Computed values

Compound	Space group	Case	Functional	Atomic volume [Å^3/atom]
tetragonal Cs1 Cu2 F6 Rb1	I422, #97	pressure: 6 GPa	PET-MAD-S 1.6 (machine-learned potential)	13.5
monoclinic C₁₄H₁₁O₄Rb	C2/c, #15	-	r2SCAN+rVV10	10.2